Compound  Space group  Functional  Remark  Net magnetic moment [μB/formula unit]
tetragonal La$_4$ScAu$_2$Bi  I4/mcm  r²SCAN+rVV10  the magnetic order is undecided  1.0
monoclinic NaCr$_5$Te$_6$Se$_2$  C2/m  r²SCAN  -  15.00
tetragonal NaTlF$_4$  I4$_1$/amd  optB86b-vdW  -  0.00
rhombohedral NiO  R3m  PBEsol+SOC  other calculations of this phase find no net moment  1.77
HgMnSi  F-43m  GGA-PBE  not the ground state  4.44
rhombohedral LaYNi$_7$  R3m  GGA-PBEsol  another spin order may be lower  1.04
FeCo6Pd  P3m1  HSE12  doubtful: the run may have ended in a false, metastable or unconverged electronic or spin state; another spin order may be lower  14.96
Na2Si2O5  Pbcn  HSE  -  0.00
triclinic Fe$_5$(OH)$_3$F$_7$  P1  r²SCAN+U  -  4.00
orthorhombic Sr$_4$Ni$_6$WO$_{16}$  Fmm2  PBE+U  -  0.00
Sr2CoTaO6  Fm-3m  r²SCAN  -  0.00
CrIr3  Pm-3m  r²SCAN  -  1.3
tetragonal Sr$_3$Al$_2$O$_5$Cl$_2$  I4/mmm  r²SCAN+rVV10  -  0.00
monoclinic Mg$_5$B$_6$O$_{14}$  C2/c  PBE0  -  0.00
tetragonal TiNi$_2$Zn$_2$  I4/mmm  GGA-PBE  -  0.00
orthorhombic FeRuIr$_4$  Pmmm  r²SCAN  -  2.68
Sr2NiReO6  Fm-3m  LAK  another spin order may be lower  3.0
orthorhombic ScFe$_4$B$_8$  Immm  r²SCAN  the magnetic order is undecided  0.00
tetragonal NiCoSnS$_4$  P4$_1$22  r²SCAN+rVV10  -  1.00
triclinic Rb$_2$Ni$_3$SbO$_8$  P-1  r²SCAN+U  the magnetic order is undecided  3.00
rhombohedral Sr$_2$N  R-3m  r²SCAN+rVV10  -  0.00
orthorhombic Rb$_2$MgCrCl$_6$  Cmmm  r²SCAN+rVV10  the magnetic order is undecided  4.0
cubic YbMgNi$_4$  F-43m  r²SCAN+rVV10  -  1.4
tetragonal Zr$_5$MnSb$_2$  I4/mcm  GGA-PBEsol  other calculations of this phase find no net moment  1.15
orthorhombic SrEuBi$_4$  Amm2  r²SCAN+rVV10  -  0.00
monoclinic Cs$_3$HSe$_2$O$_8$  C2/m  r²SCAN+rVV10  -  0.00
monoclinic Co$_3$Fe$_2$F$_{15}$  C2/c  r²SCAN+U  -  0.00
cubic ScMnCuPt  F-43m  MS2  another spin order may be lower  4.32
orthorhombic Ta$_3$Ir$_{12}$Ge$_2$  C222  r²SCAN  -  0.00
tetragonal Zr$_2$Ir$_2$In  P4/mbm  r²SCAN  -  0.00
monoclinic Ba$_2$V$_3$O$_9$  P2$_1$  r²SCAN+U  -  0.00
rhombohedral Hf$_2$Cr$_3$Fe  R-3m  optPBE-vdW  -  0.47